* Cd3BeSe4 (P-43m, #215), Se vacancy defect, in the growth that favours it most: r²SCAN+rVV10 with HSE06 band edges defect formation energy E^f for a mid-gap Fermi level 0.97 eV